Calculated properties

In the lab, WO3 (P21/c) shows a formation enthalpy of -842.7 kJ/mol (monoclinic, 298 K). Calculations on gamma-WO3 with optB86b-vdW yield a ΔE_f of -2.28 eV atom⁻¹. With r2SCAN, we obtain for InZr2Sb3 [#115] a ρλ figure of merit along the worst transport axis of 86.3 ×10⁻¹⁶ Ω m².